DFT results

## AlZn2Mn (P4/mmm)
r²SCAN results
shortest Mn–Al bond length: 2.67 Å
NN Zn–Zn separation: 2.67 Å

## titania (411) surface (I-42d)
r²SCAN results
remark: perhaps lowered by a distortion
γ_surf: 0.9 J m⁻²
expt.: TiO2 (rutile, P42/mnm): mean surface energy 2.2 J/m² (surface enthalpy)

## GaBaGe (P6_3/mmc)
r²SCAN results
remark: metallic, and in good metals electrons carry most of the heat
Pugh's ratio B/G: 1.23
longitudinal wave speed cL: 4.14 km/s
S-wave velocity VS: 2.59 km/s
mean acoustic wave velocity: 2.85 km/s
Debye temperature (ΘD): 280 K
κ_min: 0.56 W/m·K

## La2ScPt4Al3 (P-4m2)
r²SCAN results
bare intraband plasma frequency ħω_p: 4.03 eV
smallest principal Drude plasma energy ħω_p: 2.34 eV
lowest plasmon excitation energy: 12.13 eV
LSPR quality factor −ε′/ε″ (λ = 633 nm): 0.14
solar absorptance of an opaque sample: 42 %
visible light transmission (VLT) through a 10 nm film: 34 %

## Pt4VCa2Ge3 (P-4m2)
r²SCAN results
d(log moment)/d(log volume): 1.67

## Zn2BaSi2O7 (Cmcm)
r²SCAN results
shortest Si–O bond length: 1.61 Å
shortest Zn–O bond length: 1.94 Å
shortest Ba–O bond length: 2.66 Å

## rutile SnO2 (P42/mnm), vacancy of O next to interstitial H
HSE06 results
remark: the atom fills the vacancy
metastable (+2/+1) thermodynamic transition level above the valence band edge: 1.57 eV
metastable (+2/+1) thermodynamic transition level below the conduction band edge: 1.27 eV

## ZnCa2AsP (Cmc2_1)
r²SCAN results
optical permittivity ε_opt: 8.80
ionic dielectric constant: 7.75
RI: 2.97
refractive index anisotropy (Δn): 0.060
sub-bandgap reflectance: 0.246
electronic polarizability volume: 19.6 Å³ per formula unit

## Ga2Cu9Ca3 (Immm)
r²SCAN results
average QTAIM charge of Ca: 1.39 e
average QTAIM charge of Cu: -0.43 e
average QTAIM charge of Ga: -0.13 e

## CuAl2-type In2Ag
r²SCAN results
transition temperature Tc calculated with μ* set to 0.10: 3.6 K
transition temperature Tc calculated with μ* set to 0.16: 2.1 K

## RbLi2BrCl2 (Immm)
HSE06+BSE results
Eb^exc of the direct-exciton ground state: 0.886 eV
lowest bright exciton energy: 5.240 eV
refractive index at λ = 589 nm from the Bethe–Salpeter equation: 1.828

## rubidium tetrachlorogallate (Pnma), holes in the valence band
HSE06 + spin-orbit coupling results
remark: The holes are so heavy that they may hop rather than move in bands, which the calculation assumes
maximum power factor divided by relaxation time at 300 K: 9.4 ×10¹⁰ W/(m K² s)
maximum power factor divided by relaxation time at 600 K: 11 ×10¹⁰ W/(m K² s)
maximum power factor divided by relaxation time at 900 K: 11 ×10¹⁰ W/(m K² s)

## Ag2CdGeS4 (I-42m)
HSE06 + spin-orbit coupling results
σ/τ (undoped, 900 K): 0.00029 ×10¹⁸ per Ω m s

## Pt2CuCa7O12 (C2), H at the O position (site 3 of 6), 1 out of 24
PBEsol+DMFT results
largest long-lived d-shell local moment in the paramagnetic state: 0.878 μB
instantaneous d-shell moment (maximum over sites): 0.956 μB

## U3CuO10 (P-1)
r2SCAN and HSE06 results
εs: 13

## PdAuNiSn2 (P3m1), +1% biaxial strain in the (10-10) plane, other dimensions held
MACE-MPA-0 (machine-learned potential) results
lowest Γ-point phonon frequency excluding acoustic modes (imaginary reported as negative): 50.94 1/cm

## MgY2O4 (P2_1/m)
r²SCAN results
D_calc: 4.89 g/cm3
cohesion energy: 6.57 eV atom⁻¹

## MnNi6Zn (P-6m2)
r²SCAN results
net spin moment: 0.9 μB/atom

## Ca6InGaO2 (Fm-3m)
optB88-vdW results
remark: doubtful: the cell and its end members may not have kept one structure
ΔH_mix relative to Ca3InO (Pm-3m) and Ca3GaO (Pm-3m): 2.036 meV atom⁻¹

## bixbyite In2O3 (Ia-3), Hf on In's site next to Sn on In's site
PBE0 results
binding energy Eb (positive = bound) for (Hf_In–Sn_In) (q = +2) from Hf_In (q = +1) + Sn_In (q = +1): -0.32 eV

## IrOs2Te6 (Pnma), element: Te
r2SCAN, harmonic results
r2SCAN rms vibrational amplitude of Te per Cartesian direction at 298 K: 0.063 Å

## Pt3ZnSb2 (Cmcm)
MACE-MPA-0 (machine-learned potential) results
remark: without LO-TO splitting
highest-frequency Γ mode without LO–TO splitting: 183 1/cm

## KFr3Cl4 (Cmmm)
r2SCAN+rVV10 shifted to the HSE06 gap results
direct absorption onset at α = 1 μm⁻¹: 5.68 eV
theoretical onset–gap separation (E_onset − E_gap): 0.21 eV
direct absorption onset at α = 10 μm⁻¹: 6.57 eV
direct optical absorption coefficient α at λ = 589 nm: 0.00 per μm
η_max of an ideal 0.5 μm thick solar cell (direct transitions only): 0.0 %

## tetragonal AgInSe2(101)/tetragonal CdGeAs2(101) heterojunction, lattice match 2
r2SCAN+rVV10 results
remark: this method missed its lab check
VBO (AgInSe2 relative to CdGeAs2): -0.18 eV
CBO (AgInSe2 relative to CdGeAs2): 0.04 eV

## amorphous Si33.8Al6.4O24.5N35.2
r2SCAN+rVV10 results
remark: a learned potential made the glass; this method failed its lab check; its conductivities tend to be low
Allen-Feldman thermal conductivity at 600 K: 1.61 W/m·K

## C10H8Br2Cl2N2Pd (P-1), pressurized to 1 GPa
HSE06+D3(BJ) results
theoretical minimum direct band gap: 4.157 eV
harmonic mean of the directional hole effective masses: 1.959 m₀

## Sc3O3N (P21/m)
r²SCAN results
cell volume per atom: 11 Å³/atom

## Au5Ta (P4/mmm)
r²SCAN results
Fermi-level DOS including spin-orbit effects: 0.45 per eV per atom

## AlPd5CoS2 (I-4m2)
a learned potential, on a structure that the potential relaxed and DFT didn't results
V_MLIP (MLIP-relaxed geometry, not DFT-relaxed): 14.96 Å³/atom
MLFF formation energy E_form of the MLFF-optimised structure without DFT re-optimisation: -0.469 eV atom⁻¹
energy relative to competing phases from a machine-learning potential, on a geometry optimized with the potential but not with DFT: 65 meV atom⁻¹

## cesium metatitanate (Cmcm)
r2SCAN+U results
D_calc: 4.27 g/cm3

## half-Heusler CoVSb, noncoplanar tetrahedral spin state
PBEsol results
average nearest-neighbor distance ⟨dNN⟩: 2.488 Å

## CoGe13Si17P (Pm)
r²SCAN results
average QTAIM charge of Co: -0.31 e
average QTAIM charge of Ge: -0.19 e
average QTAIM charge of Si: 0.21 e
average QTAIM charge of P: -0.82 e